[r2SCAN] monoclinic Na3Cu(PO4)2 (C2/m): unit cell volume = 309.7 Å³, number of atoms in the cell = 28
[r2SCAN+U] cubic SrNpF6 (Fm-3m): unit cell volume (32 atoms) = 773.1 Å³